Simulation summary

When the 193Ir Mössbauer spectrum of SrRuIrSn2 [P4/nmm] is calculated with DFT-r2SCAN, the isomer shift at Ir nuclei with respect to a metallic Ir absorber is 0.45 mm/s.